Simulation summary

| Formula | Space group | Functional | Net moment [μB/atom] |
|---|---|---|---|
| monoclinic Y2MgRu2 | #15 | r²SCAN | 0.17 |